Q: What does r²SCAN give for Zn2TiO4 (C2)?
A: The formation energy relative to the convex hull is 17 meV per atom, the atomisation energy per atom is 5.07 eV atom⁻¹ and the theoretical density is 5.34 g/cm³.
Experiment gives Zn2TiO4 (spinel, Fd-3m) a density of 5.12 g/cm³.

Q: What does r²SCAN give for K6AuH2F3 (C2/m)?
A: The formation energy relative to the convex hull is 70 meV per atom, the atomisation energy per atom is 2.87 eV atom⁻¹, the theoretical density is 2.95 g/cm³ and the spin-orbit-corrected formation energy per atom is -1.536 eV atom⁻¹.

Q: What does r2SCAN+rVV10 give for KAmAsS₄ (P2₁/m)?
A: The formation energy relative to the convex hull is 78 meV per atom, the atomisation energy per atom is 3.81 eV atom⁻¹, the theoretical density is 4.46 g/cm³ and the spin-orbit-corrected formation energy per atom is -1.093 eV atom⁻¹.

Q: What does r2SCAN+U give for Sr₂YPuO₆ (P2₁/c)?
A: The formation energy relative to the convex hull is 0.0 meV per atom and the theoretical density is 6.60 g/cm³.